Calculations on lacroixite (NaAl(PO4)F) with DFT (r2SCAN) yield a Fröhlich coupling constant α for electrons of 2.63, a polaron binding energy E_pol (electron) of 199 meV, an e⁻ polaron eff. mass of 0.82 m_0, an αh of 7.27 and a mean longitudinal optical phonon energy of 73 meV.

Calculations on H-terminated diamond(111) contacted by Ti3Cu4 with DFT (r2SCAN) yield an interfacial energy of 0.88 J m⁻².